Calculated properties

MgNi4O8 (R-3m, #166) by DFT-HSE06 => calculated band gap 2.43 eV
MgSc2S3 (Pnma, #62) by DFT-r2SCAN => volume-normalized absorption cross section of a small nanosphere in water (400–700 nm) 30 μm²/μm³, volume-normalized absorption cross section of a small nanosphere in water (700–1350 nm) 18 μm²/μm³
CoRu5Al6 (Immm) by DFT-r2SCAN => N(E_F) 0.79 per eV per atom
Sr2BiCoO6 (I4/m, #87) by r2SCAN+U => bandgap pressure coefficient α_P -3.0 meV/GPa, calculated band gap volume deformation potential 0.39 eV, calculated slope of the minimum direct gap vs. ln(V/V_0) 0.39 eV, logarithmic derivative of the magnetic moment with respect to volume 0.06, bulk modulus B 132 GPa
TiNb3Ga2, (010) film, about 13 Å thick (on the ordered crystal's own axes), with In for the outermost Ga by DFT-PBEsol => mean distance to the closest neighbouring atom 2.758 Å, thickness excluding van der Waals radii 11.43 Å, nearest-neighbor distance between a substituted site and the rest of the film 2.787 Å
half-Heusler YNiBi (F-43m, #216), at 2 GPa by PET-MAD-S 1.6 (machine-learned potential) => average κ_L at 300 K 7.649 W/m-K, Tr(κ_L)/3 at 300 K with zero isotopic mass variance 7.725 W/m-K
Ti4Mo3Rh (Pmmm) by DFT-r2SCAN => L* 80, redness (a*) 1, CIELAB b* 3, C* value in CIELAB color space 3
C8H5Mn2NO8 (P-1, #2) by r2SCAN+rVV10 => energy above the ground-state hull 155 meV/atom, cohesive energy (E_coh) 5.39 eV/atom, calculated density 2.44 g cm⁻³
C15 ZrFe2 (Fd-3m), neutral Zr vacancy, Zr-rich by DFT-r2SCAN => energy of formation 3.31 eV
CoPt3O6 (Cmmm, #65) by r2SCAN+U => magnitude of the spin contribution to the cobalt magnetic moment in the presence of SOC 2.66 Bohr magnetons
maricite-type NaMnPO4 by r2SCAN+U shifted to the HSE06 gap => refractive index n_a at 589 nm 1.67, refractive index n along [010] at λ = 589 nm 1.68, refractive index along the c axis at 589 nm 1.68; vs experiment: refractive index = 1.674 (natrophilite, olivine type, at 589 nm, middle principal value, natural mineral), refractive index = 1.674 (natrophilite, single crystal, at 589 nm, middle principal value, natural mineral, minor Fe for Mn)
Sc3Cu2 (P4/mmm, #123) by DFT-r2SCAN => shear modulus μ 42.7 GPa, Young's modulus E 109 GPa, Poisson ratio (ν) 0.28, calculated density 4.67 g cm⁻³, bulk modulus B 81.6 GPa, A^U 0.08
MgB2C2 (Cmce, #64), neutral vacancy on the carbon sublattice (V_{C}), site 8f at 0 0.08 0.77, C-rich by DFT-r2SCAN => ΔE_f without atomic relaxation 4.31 eV, change in total magnetic moment 0.0 Bohr magnetons
Cu2MnGeS2Te2 (Fmm2, #42) by optB88-vdW => magnetic moment per atom 0.61 μ_B/atom
YbIn3, (111) thin film, about 8 Å thick, with Ga for the outermost In by LDA+SOC => WF 3.69 eV
InGa2Al2Sb5 (C2, #5), (321) facet by r2SCAN+rVV10 => γ_surf 0.69 J m-2
MgNiO2 (I41/amd) by DFT-r2SCAN (remark: not the ground state) => ΔH_f -2.05 eV/atom
La2N2Se (C2/c) by r2SCAN + SOC (remark: The undoped crystal's own electrons and holes change the coefficient by 10 μV/K or more up to 10¹⁹ per cm³ at 900 K, and the second set's often at heavier doping and lower temperature too. Those values hang on the gap, and on giving electrons and holes the same relaxation time. r2SCAN usually makes a gap too narrow. HSE06 gives these bands a gap of 1.28 eV) => conductivity-to-relaxation-time ratio (undoped, most conductive direction, 600 K) 0.0037 ×10¹⁸ per Ω m s, conductivity-to-relaxation-time ratio (undoped, most conductive direction, 900 K) 0.13 ×10¹⁸ per Ω m s, undoped σ/τ along the second-best conducting axis at 600 K 0.0022 ×10¹⁸ per Ω m s, undoped σ/τ along the second-best conducting axis at 900 K 0.065 ×10¹⁸ per Ω m s, σ_3/τ (undoped, 600 K) 0.0010 ×10¹⁸ per Ω m s, σ_3/τ (undoped, 900 K) 0.029 ×10¹⁸ per Ω m s
GdAuSe2 (P-421m, #113) by DFT-r2SCAN => energy above the ground-state hull 83 meV/atom, cohesive energy (E_coh) 4.42 eV/atom, calculated density 8.62 g cm⁻³, E_form (SOC) -1.281 eV/atom
TiCoPdZn (P4mm, #99) by DFT-r2SCAN => reflectance trough wavelength 510 nm, reflectance R(λ_dip) 47 %
C7H14N2O4 (P-1), F on O's site, site 2i at 0.37 0.53 0.31, in equilibrium with the phases into which the crystal would decompose by r2SCAN+rVV10 with HSE06 band edges => formation energy (charge +1, Fermi level at VBM) -1.97 eV, formation energy (charge 0, Fermi level at VBM) 1.63 eV, formation energy (charge -1, Fermi level at VBM) 6.19 eV
LaRu2As2 (I4/mmm, #139) by DFT-r2SCAN => La 5d projected DOS at the Fermi level (states/eV per La atom) 0.57, La 4f projected DOS at the Fermi level (states/eV per La atom) 0.12, Ru 4d projected DOS at the Fermi level (states/eV per Ru atom) 0.48, As 4s projected DOS at the Fermi level (states/eV per As atom) 0.044, As 4p projected DOS at the Fermi level (states/eV per As atom) 0.21
PdNiSn4 (P4/mmm, #123) by vdW-DF-cx => density of states N(E) averaged over approximately E_F ± 0.4 eV 0.416 states/eV per atom
HfMnGa5 (P4/mmm, #123) by DFT-r2SCAN => elastic constant C11 168 GPa, elastic constant C12 22.3 GPa, elastic constant C13 89.6 GPa, elastic constant C33 151 GPa, elastic constant C44 60.8 GPa, elastic constant C66 37.4 GPa